hexagonal CdZnPF (space group P-6m2); LDA; unit cell volume: 69.97 Å³; number of atoms in the cell: 4
rhombohedral Hg2Zn2S3Se (space group R3m); LDA; cell volume V (hexagonal axes): 543.4 Å³; number of atoms in the cell: 24
orthorhombic yttrium niobate (space group Cmmm); PBE; unit cell volume (Z = 2): 161.6 Å³; volume per atom: 13.47 Å³
tetragonal Cr5NiPt2N2 (space group I4/mmm); PET-OMat-S (machine-learned potential); cell volume V (20 atoms): 231.7 Å³; volume per atom: 11.59 Å³
Ag2HgSnTeSe3 (space group Cm); r2SCAN; unit-cell volume (16 atoms): 472.3 Å³
tetragonal ZrTi2B2 (space group I4/mmm); PBEsol; unit cell volume: 125.2 Å³; number of atoms in the cell: 10
La2MgP2 (space group P4/mbm); r2SCAN; cell volume: 244.3 Å³; number of atoms in the cell: 10
MgRh4Al3 (space group I4/mmm); PBEsol; cell volume V (Z = 4): 428.5 Å³; volume per atom: 13.39 Å³
monoclinic CaBiF5 (space group C2/c); PET-MAD-S 1.6+D3(BJ) (machine-learned potential); volume of the conventional unit cell (Z = 4): 370.1 Å³; volume per atom: 13.22 Å³
hexagonal YPtIn (space group P-62m); r2SCAN; cell volume V: 195.1 Å³; number of atoms in the cell: 9; volume per atom: 21.68 Å³
tetragonal Li2BeSnSe4 (space group I-4); r2SCAN; conventional cell volume: 368.9 Å³; number of formula units Z: 2
trigonal MgZn2O3 (space group P3m1); PBE; unit cell volume: 147.9 Å³; number of formula units Z: 2
monoclinic Al4PAs3 (space group Pm); GFN1-xTB (tight binding); volume of the unit cell: 172.2 Å³; number of formula units Z: 1
Ni3SnSe2S2 (space group C2); r2SCAN; conventional cell volume (16 atoms): 314.6 Å³
trigonal Tl2Hg3S4 (space group P3m1); PBEsol; cell volume: 237.7 Å³; number of formula units Z: 1
B2 TiCo (space group Pm-3m); HSEsol; volume of the unit cell (2 atoms): 26.54 Å³
rutile VO2 (space group P42/mnm); MACE-MPA-0 (machine-learned potential); volume of the unit cell: 62.04 Å³; number of atoms in the cell: 6
rhombohedral LaY2Cu2Al7 (space group R-3m); r2SCAN; cell volume (hexagonal axes): 678.6 Å³; number of formula units Z: 3; volume per atom: 18.85 Å³
trigonal Ge2Al2O5 (space group P-3m1); r2SCAN+rVV10; unit-cell volume (9 atoms): 97.93 Å³
ZnBe2S3 (space group Cc); PBEsol; cell volume V: 378.7 Å³; number of atoms in the cell: 24; volume per atom: 15.78 Å³
Ge7S2SeTe4 (space group R3m); PBEsol; conventional cell volume (hexagonal axes, Z = 3): 986.7 Å³
monoclinic LiCoP2O7 (space group P21); r2SCAN+U; unit cell volume: 254.1 Å³; number of atoms in the cell: 22
orthorhombic SrTi2O5 (space group Pmmn); HSE06; unit cell volume (Z = 2): 222.9 Å³
Dy5Mn2O12 (space group C2/m); r2SCAN+U; unit cell volume: 477.3 Å³; number of atoms in the cell: 38